Task: estimate the r2SCAN meta-GGA result for Gd3Mg2Sb3O14 (R-3m).
Answer: electron density-of-states effective mass 0.32 m_e, conduction band effective density of states N$_c$ at 300 K 4.6e+18 cm⁻³, energy of the next same-spin conduction band above the lowest conduction band 1.17 eV, energy separation to the opposite-spin conduction band minimum 0.02 eV, effective mass of a hole (m*$_h$) 1.7 m_e and m$_h$* (DOS) 2.0 m_e

Task: estimate the r2SCAN+rVV10 result for C$_{16}$H$_{12}$Cl$_2$O$_4$ (P$\bar{1}$).
Answer: electron density-of-states effective mass 7.9 m_e, conduction band effective density of states N$_c$ at 300 K 5.5e+20 cm⁻³, gap to the next-higher conduction band 0.01 eV, effective mass of a hole (m*$_h$) 13 m_e, m$_h$* (DOS) 7.4 m_e and effective density of states for holes at T = 300 K 5e+20 cm⁻³

Task: estimate the r2SCAN+U result for the thallium copper uranium bromide Tl$_2$CuUBr$_8$ (P2/m).
Answer: electron density-of-states effective mass 3.8 m_e, conduction band effective density of states N$_c$ at 300 K 1.8e+20 cm⁻³, energy of the next same-spin conduction band above the lowest conduction band 0.36 eV, effective mass of a hole (m*$_h$) 6.0 m_e, m$_h$* (DOS) 7.9 m_e and effective density of states for holes at T = 300 K 5.6e+20 cm⁻³

Q: What does r2SCAN+rVV10 give for K$_5$CoO$_2$Se (P4/mmm)?
A: The electron density-of-states effective mass is 1.4 m_e, the conduction band effective density of states N$_c$ at 300 K is 4.3e+19 cm⁻³, the energy of the next same-spin conduction band above the lowest conduction band is 0.00 eV, the effective mass of a hole (m*$_h$) is 25 m_e, the m$_h$* (DOS) is 12 m_e and the effective density of states for holes at T = 300 K is 1e+21 cm⁻³.

Q: What does r2SCAN+U give for the magnesium manganese tin oxide Mg$_{30}$MnSnO$_{32}$ (P4/mmm)?
A: The electron density-of-states effective mass is 0.60 m_e, the conduction band effective density of states N$_c$ at 300 K is 1.2e+19 cm⁻³, the energy of the next same-spin conduction band above the lowest conduction band is 0.60 eV, the effective mass of a hole (m*$_h$) is 2.2 m_e, the m$_h$* (DOS) is 5.2 m_e and the effective density of states for holes at T = 300 K is 3e+20 cm⁻³.

Q: What does r2SCAN meta-GGA give for TiO$_2$(H)?
A: The electron density-of-states effective mass is 2.8 m_e, the conduction band effective density of states N$_c$ at 300 K is 1.2e+20 cm⁻³, the gap to the next-higher conduction band is 0.28 eV, the effective mass of a hole (m*$_h$) is 2.9 m_e, the m$_h$* (DOS) is 7.9 m_e and the effective density of states for holes at T = 300 K is 5.5e+20 cm⁻³.
Measurements on TiO2 (anatase, I41/amd) find a hole mass of 0.8 m_e.

Task: estimate the r2SCAN+rVV10 result for wurtzite AlSb.
Answer: electron density-of-states effective mass 2.3 m_e, conduction band effective density of states N$_c$ at 300 K 8.6e+19 cm⁻³, gap to the next-higher conduction band 0.13 eV, effective mass of a hole (m*$_h$) 0.57 m_e, m$_h$* (DOS) 0.92 m_e and effective density of states for holes at T = 300 K 2.2e+19 cm⁻³
Experimentally, AlSb (F-43m) has a hole mass of 0.4 m_e.

Task: estimate the r2SCAN+U result for K$_2$Co(SeO$_3$)$_2$ (C2/m).
Answer: electron density-of-states effective mass 21 m_e, conduction band effective density of states N$_c$ at 300 K 2.5e+21 cm⁻³, energy of the next same-spin conduction band above the lowest conduction band 0.73 eV, effective mass of a hole (m*$_h$) 16 m_e, m$_h$* (DOS) 15 m_e and effective density of states for holes at T = 300 K 1.4e+21 cm⁻³

Task: estimate the r2SCAN+rVV10 result for the rubidium magnesium aluminum antimonide RbMgAlSb$_2$ (C2/m).
Answer: electron density-of-states effective mass 0.79 m_e, conduction band effective density of states N$_c$ at 300 K 1.8e+19 cm⁻³, gap to the next-higher conduction band 0.14 eV, effective mass of a hole (m*$_h$) 0.64 m_e, m$_h$* (DOS) 2.7 m_e and effective density of states for holes at T = 300 K 1.1e+20 cm⁻³

Task: estimate the r2SCAN+U result for Ca4Ni3CoSi8O24 (P2).
Answer: electron density-of-states effective mass 13 m_e, conduction band effective density of states N$_c$ at 300 K 1.2e+21 cm⁻³, energy of the next same-spin conduction band above the lowest conduction band 0.29 eV, energy separation to the opposite-spin conduction band minimum 0.32 eV, effective mass of a hole (m*$_h$) 41 m_e and m$_h$* (DOS) 8.2 m_e

Task: estimate the r2SCAN meta-GGA result for RbInMo2O8 (P-3m1).
Answer: electron density-of-states effective mass 12 m_e, conduction band effective density of states N$_c$ at 300 K 1e+21 cm⁻³, gap to the next-higher conduction band 0.09 eV, effective mass of a hole (m*$_h$) 3.8 m_e, m$_h$* (DOS) 11 m_e and effective density of states for holes at T = 300 K 9e+20 cm⁻³

Task: estimate the r2SCAN meta-GGA result for orthorhombic RbK2LiH4 (No. 63).
Answer: electron density-of-states effective mass 1.2 m_e, conduction band effective density of states N$_c$ at 300 K 3.5e+19 cm⁻³, gap to the next-higher conduction band 0.43 eV, effective mass of a hole (m*$_h$) 5.6 m_e, m$_h$* (DOS) 9.0 m_e and effective density of states for holes at T = 300 K 6.8e+20 cm⁻³